{"formula": "Zr2InC MAX phase", "sg": "P63/mmc", "measured": "density 7.1 g/cm³ (theoretical density from lattice parameters)", "xc": "GGA-PBEsol", "density [g/cm³]": 7.17, "energy above competing phases [meV/atom]": -43, "states at Fermi level [per eV per atom]": 0.27}
{"formula": "MgCrO4·11H2O", "sg": "P-1", "xc": "r2SCAN + SOC", "valence spin splitting [meV]": 0.00, "valence spin splitting coefficient α [eV Å]": 0.00, "conduction spin splitting [meV]": 0.00, "conduction spin splitting coefficient α [eV Å]": 0.00}
{"formula": "CsGaSe2", "sg": "C2/c", "case": "at 2 GPa", "xc": "GGA-PBEsol", "static dielectric constant": 8}
{"formula": "MnFe(BO3)2", "sg": "P-1", "xc": "r2SCAN+U", "elastic constant (C24) [GPa]": 4.2, "elastic constant (C25) [GPa]": 6.5, "elastic constant (C26) [GPa]": 6.0, "elastic constant (C34) [GPa]": -18.1, "elastic constant (C35) [GPa]": 1.7, "elastic constant (C36) [GPa]": 2.9}
{"formula": "a-Al23.1Ti11La3.8O62.2", "xc": "r2SCAN+rVV10", "remark": "a learned potential made the glass; this method failed its lab check; its conductivities tend to be low", "Allen-Feldman thermal conductivity (600 K) [W/(m K)]": 1.48}
{"formula": "InPS", "sg": "P2_1/m", "xc": "PET-OMAD-S (machine-learned potential)", "formation energy [eV per atom]": -0.3}
{"formula": "SrNi2Sn", "sg": "R-3m", "xc": "r²SCAN", "quadrupole coupling size (Ni) [MHz]": 13.1, "highest NQR line (Ni) [MHz]": 6.53, "field gradient Vzz (Sn) [×10²¹ V/m²]": 22.2, "field gradient's asymmetry (Sn)": 0.00}
{"formula": "Ba2FeS3", "sg": "Pnma", "xc": "r2SCAN+rVV10 shifted to the HSE06 gap", "refractive index at 589 nm (along a)": 2.39, "refractive index at 589 nm (along b)": 2.37, "refractive index at 589 nm (along c)": 2.30}
{"formula": "Sr2Pt3Ga5", "sg": "Ibam", "xc": "r²SCAN", "formation energy [eV per atom]": -0.9}
{"formula": "Co2AlB2", "sg": "Cmmm", "xc": "r²SCAN", "largest atomic moment [μB]": 0.54, "magnetisation [T]": 0.00, "size of the spin polarisation at Fermi level [%]": 0.00, "lead of parallel spins over the best other order [meV per magnetic atom]": -7}
{"formula": "TiV3W2", "sg": "P-3m1", "xc": "r²SCAN", "nearest neighbours (V–V) [Å]": 2.45, "nearest neighbours (V–W) [Å]": 2.49, "nearest neighbours (Ti–V) [Å]": 2.92}
{"formula": "Y2VPt3Si4", "sg": "P-4m2", "xc": "r²SCAN", "electrons per atom (filled shells, Y 4d)": 2.1, "band centre from the Fermi level (filled shells, Y 4d) [eV]": -2.82, "electrons per atom (filled shells, V 3d)": 3.9, "band centre from the Fermi level (filled shells, V 3d) [eV]": -1.57, "electrons per atom (filled shells, Pt 5d)": 8.9, "band centre from the Fermi level (filled shells, Pt 5d) [eV]": -4.60}
{"formula": "LaAuCd", "sg": "P-62m", "xc": "r²SCAN", "field gradient Vzz (La) [×10²¹ V/m²]": 0.37, "quadrupole coupling size (La) [MHz]": 1.83, "highest NQR line (La) [MHz]": 0.369, "field gradient Vzz (Cd) [×10²¹ V/m²]": -0.55, "field gradient's asymmetry (Cd)": 0.46}
{"formula": "Mg2Pd4InSn", "sg": "R-3m", "xc": "r²SCAN", "absorption of a small sphere in water (400 to 700 nm) [μm²/μm³]": 35, "absorption of a small sphere in water (700 to 1350 nm) [μm²/μm³]": 1.5}
{"formula": "anorpiment (As2S3)", "sg": "P-1", "measured": "As2S3 (amorphous): optical gap 2.32 eV (300 K, liquid quenched); As2S3 (phase not stated): smallest direct gap 2.8 eV (single crystal, absorption)", "xc": "GW (G₀W₀@r2SCAN)", "calculated least direct gap [eV]": 3.23, "quasiparticle weight at valence top": 0.76, "quasiparticle weight at conduction bottom": 0.78, "calculated band gap with spin-orbit coupling [eV]": 2.98, "calculated least direct gap with spin-orbit coupling [eV]": 3.22}
{"formula": "beta-NaFeO2-type LiGaS2", "case": "hole transport", "xc": "HSE06 + SOC", "highest power factor over relaxation time (with a coefficient of at least 100 microvolt per K, 300 K) [×10¹⁰ W/(m K² s)]": 7.4}
{"formula": "Nb5W", "sg": "C2/m", "xc": "PET-MAD-S 1.6 (machine-learned potential)", "lowest optical phonon at the zone centre (negative if imaginary) [cm⁻¹]": 98.43}
{"formula": "MgZnNI", "sg": "Pnma", "xc": "r²SCAN", "formation energy [eV per atom]": -0.7}
{"formula": "Zr5MnBi3", "sg": "P-62m", "xc": "r²SCAN", "states at the Fermi level [per eV per atom]": 0.54}
{"formula": "Hf4N3", "sg": "I4/mmm", "xc": "r²SCAN", "calculated band gap [eV]": 0.0}
{"formula": "KNaGa2BiSb7", "sg": "Pmn2_1", "case": "temperature: 600, bands: hse06, carriers: electrons, doping: 19", "xc": "strained cells' levels (r2SCAN, without spin-orbit coupling)", "electrons' deformation potential [eV]": 3.5}
{"formula": "FeGeOSe", "sg": "P212121", "xc": "r²SCAN", "Neel temperature [K]": 193, "mean field temperature [K]": 320, "Curie Weiss temperature [K]": -426, "magnon bandwidth [meV]": 46, "fastest magnon speed [km/s]": 19, "slowest magnon speed [km/s]": 11}
{"formula": "VNiP2", "sg": "Pnma", "xc": "r²SCAN", "mean Bader basin volume (V) [Å³]": 8.9, "mean Bader basin volume (Ni) [Å³]": 10.3, "mean Bader basin volume (P) [Å³]": 14.9}
{"formula": "Nd3CoAlS7", "sg": "P6_3", "xc": "r²SCAN", "net moment without 4f moments [μB per formula unit]": 0.00}